Calculated properties

ScMg<sub>2</sub> (space group I4/mmm) / r2SCAN / energy above hull 6 meV/atom / cohesive energy 2.51 eV/atom / states at Fermi level 0.72 per eV per atom / unenhanced Sommerfeld coefficient 5.10 mJ/(mol K²) / density 2.25 g/cm³
YPd<sub>5</sub>Ge<sub>2</sub> (space group Immm) / r2SCAN / energy above hull 58 meV/atom / cohesive energy 4.72 eV/atom / states at Fermi level 0.42 per eV per atom / unenhanced Sommerfeld coefficient 7.84 mJ/(mol K²) / density 9.34 g/cm³
Co<sub>8</sub>Si (space group I4/mmm) / r2SCAN / energy above hull 55 meV/atom / cohesive energy 4.77 eV/atom / states at Fermi level 0.65 per eV per atom / unenhanced Sommerfeld coefficient 13.77 mJ/(mol K²) / density 8.50 g/cm³
tantalum triselenide (TaSe3) (space group Pmmn) / r2SCAN+rVV10 / energy above hull 89 meV/atom / cohesive energy 4.78 eV/atom / states at Fermi level 0.37 per eV per atom / unenhanced Sommerfeld coefficient 3.44 mJ/(mol K²) / density 7.63 g/cm³ / formation energy with spin-orbit coupling -0.673 eV/atom
Pd4Pt5Zn2 (space group C2/m) / r2SCAN / energy above hull 42 meV/atom / cohesive energy 4.59 eV/atom / states at Fermi level 1.10 per eV per atom / unenhanced Sommerfeld coefficient 28.6 mJ/(mol K²) / density 15.65 g/cm³ / formation energy with spin-orbit coupling -0.246 eV/atom
RuSn (space group Pm-3m) / r2SCAN / energy above hull 63 meV/atom / cohesive energy 4.84 eV/atom / states at Fermi level 0.17 per eV per atom / unenhanced Sommerfeld coefficient 0.78 mJ/(mol K²) / density 11.05 g/cm³ / formation energy with spin-orbit coupling -0.058 eV/atom
VPd<sub>5</sub>Al (space group P4/mmm) / r2SCAN / energy above hull 50 meV/atom / cohesive energy 4.57 eV/atom / states at Fermi level 0.35 per eV per atom / unenhanced Sommerfeld coefficient 5.88 mJ/(mol K²) / density 9.55 g/cm³
Nb12RuAl3 (space group Pmmm) / r2SCAN / energy above hull 13 meV/atom / cohesive energy 6.14 eV/atom / states at Fermi level 0.91 per eV per atom / unenhanced Sommerfeld coefficient 34.2 mJ/(mol K²) / density 7.79 g/cm³
MgCuAu2 (space group P4/mmm) / r2SCAN / energy above hull 27 meV/atom / cohesive energy 3.44 eV/atom / states at Fermi level 0.29 per eV per atom / unenhanced Sommerfeld coefficient 2.76 mJ/(mol K²) / density 12.67 g/cm³ / formation energy with spin-orbit coupling -0.342 eV/atom
LaGaSn (space group P3m1) / r2SCAN / energy above hull 0.0 meV/atom / cohesive energy 4.16 eV/atom / states at Fermi level 0.04 per eV per atom / unenhanced Sommerfeld coefficient 0.27 mJ/(mol K²) / density 6.68 g/cm³ / formation energy with spin-orbit coupling -0.813 eV/atom
Pd<sub>2</sub>Sn<sub>4</sub>Sb (space group R-3m) / r2SCAN / energy above hull 77 meV/atom / cohesive energy 3.62 eV/atom / states at Fermi level 0.48 per eV per atom / unenhanced Sommerfeld coefficient 7.98 mJ/(mol K²) / density 7.96 g/cm³ / formation energy with spin-orbit coupling -0.211 eV/atom
Ba<sub>2</sub>MgPt<sub>2</sub> (space group Ibam) / r2SCAN / energy above hull 79 meV/atom / cohesive energy 4.16 eV/atom / states at Fermi level 0.45 per eV per atom / unenhanced Sommerfeld coefficient 5.30 mJ/(mol K²) / density 7.63 g/cm³ / formation energy with spin-orbit coupling -0.673 eV/atom
Ti<sub>2</sub>V<sub>2</sub>Al<sub>3</sub> (space group Cmmm) / r2SCAN / energy above hull 62 meV/atom / cohesive energy 4.54 eV/atom / states at Fermi level 0.79 per eV per atom / unenhanced Sommerfeld coefficient 13.02 mJ/(mol K²) / density 4.39 g/cm³
La<sub>5</sub>Pb<sub>3</sub>As (space group P6<sub>3</sub>/mcm) / r2SCAN / energy above hull 16 meV/atom / cohesive energy 4.49 eV/atom / states at Fermi level 0.15 per eV per atom / unenhanced Sommerfeld coefficient 3.06 mJ/(mol K²) / density 7.68 g/cm³ / formation energy with spin-orbit coupling -1.073 eV/atom
Ti<sub>5</sub>CoGa<sub>4</sub> (space group P4/mmm) / r2SCAN / energy above hull 49 meV/atom / cohesive energy 4.42 eV/atom / states at Fermi level 0.62 per eV per atom / unenhanced Sommerfeld coefficient 14.5 mJ/(mol K²) / density 6.38 g/cm³
Ag<sub>5</sub>Br<sub>2</sub>Cl<sub>5</sub> (space group P-1) / r2SCAN+rVV10 / energy above hull 10 meV/atom / cohesive energy 2.68 eV/atom / states at Fermi level 0.36 per eV per atom / unenhanced Sommerfeld coefficient 10.2 mJ/(mol K²) / density 5.39 g/cm³